According to r2SCAN+rVV10, TlGeCl₂F in P2₁/m, #11 has an energy separation between the two highest valence bands of 0.16 eV.